First-principles data

Calculations on Al2ZnP2S in Imm2 with r²SCAN yield a calculated density of 2.92 g/cm³ and a cohesive energy (E_coh) of 3.89 eV atom⁻¹.